{"compound": "CrMnZn2", "space_group": "Pm", "method": "r²SCAN", "states at the Fermi level per eV per atom of its element (Cr 3d)": 0.45, "states at the Fermi level per eV per atom of its element (Mn 3d)": 0.52, "states at the Fermi level per eV per atom of its element (Zn 3d)": 0.009}
{"compound": "orthorhombic Pb3SiGe4", "space_group": "#25", "method": "HSE06", "energy of formation [eV per atom]": 0.25}